First-principles data

tetragonal silicon disulfide (space group #122) was studied in r2SCAN, where its energy of formation equals -0.74 eV per atom. Experimentally, SiS2 (Ibam) has a formation enthalpy of -250.6 kJ/mol, or -0.8658 eV/atom (298 K).
Within r2SCAN, Heusler Ru2HfSn is found to have an electrons per atom (filled shells, Sn 5p) of 2.7 and a band centre from the Fermi level (filled shells, Sn 5p) of -4.69 eV.